crystal & symmetry & method & shortest B–O distance [Å] & shortest Y–O distance [Å] & shortest Sr–O distance [Å] & shortest K–O distance [Å] \\
\hline
K7SrY2B15O30 & R32, No. 155 & r2SCAN & 1.33 & 2.21 & 2.53 & 2.73 \\